Simulation summary

With r2SCAN meta-GGA, we obtain for Au$_{14}$GaMg (P4/mmm) a calculated band gap with spin-orbit coupling of 0.00 eV. With r2SCAN meta-GGA, we obtain for Cu2ScSe3 (C2/m) a nearest neighbours (Cu–Se) of 2.37 Å and a nearest neighbours (Sc–Se) of 2.62 Å. Calculations on Cu$_{2}$S$_{3}$Si (Imm2) with r2SCAN meta-GGA yield an elastic constant (C44) of 54.2 GPa, an elastic constant (C55) of 51.9 GPa and an elastic constant (C66) of 24.6 GPa. With HSE06 hybrid DFT, we obtain for P substituting for Si in zircon (O$_{4}$SiZr) (remark: shallow levels aren't counted) a highest stable charge of 1 e. Calculations on NSb$_{3}$Zr$_{5}$ (P6$_{3}$/mcm) with r2SCAN meta-GGA yield a resistivity times mean free path along worst axis of 34.2 ×10⁻¹⁶ Ω m². Calculations on GeMnP$_{2}$ (I$\bar{4}$2d) with r²SCAN+D3 (remark: D3 may have made this false; in its own antiferromagnetic order) yield a net magnetic moment of 0.00 μB/atom. With r2SCAN meta-GGA, we obtain for the 119Sn Mössbauer spectrum of Sc3Co2NiSn3 (P-62m) an isomer shift against CaSnO3 or SnO2 (Sn) of 1.65 mm/s, a quadrupole splitting (Sn) of -1.21 mm/s, a field gradient Vzz (Sn) of 13.2 ×10²¹ V/m² and a field gradient's asymmetry (Sn) of 0.81. Calculations on a Zn antisite on the Y site in S$_{4}$Y$_{2}$Zn (Pnma) (4a site (0, 0, 0), most favorable growth conditions for the defect) with r²SCAN with HSE06 band edges yield a formation energy with Fermi level in mid gap of 0.96 eV. With r2SCAN meta-GGA, we obtain for Ca$_{3}$Ga$_{3}$NbO$_{14}$Si$_{2}$ (P321) a nearest neighbours (Si–O) of 1.60 Å, a nearest neighbours (Ga–O) of 1.83 Å, a nearest neighbours (Nb–O) of 1.98 Å and a nearest neighbours (Ca–O) of 2.35 Å. With DFT (PBEsol), we obtain for Co$_{4}$Pt$_{5}$ (I4/mmm) a lowest optical phonon at the zone centre (negative if imaginary) of 79.10 cm⁻¹. Calculations on Ac$_{3}$Te$_{8}$Tl$_{4}$Y (R$\bar{3}$m) with r²SCAN+rVV10 yield a formation energy of -1.29 eV/atom. Calculations on the monoclinic BaBiO$_{3}$(10$\bar{1}$)/tetragonal Ba$_{2}$CaWO$_{6}$(112) heterojunction with r²SCAN+rVV10 with HSE06 band edges yield a valence offset (film less substrate) of 1.97 eV and a conduction offset (film less substrate) of -1.68 eV. With r²SCAN+rVV10, we obtain for As$_{2}$Cd (Pna2$_{1}$) a mean Bader basin volume (Cd) of 24.8 Å³ and a mean Bader basin volume (As) of 28.2 Å³. With r²SCAN with HSE06 band edges, we obtain for a missing Ba atom in BaMg$_{3}$N$_{4}$Ti (Cm) a unpaired electrons (charge -1) of 1 and a unpaired electrons (charge -2) of 0.00. Calculations on Sr2Pt3Al9 (C2/c) with r2SCAN meta-GGA yield a volume of 17.7 Å³/atom. With MACE-MPA-0 (machine-learned potential), we obtain for Au$_{2}$SbSn (R$\bar{3}$m) a lowest optical phonon at the zone centre (negative if imaginary) of 70.66 cm⁻¹.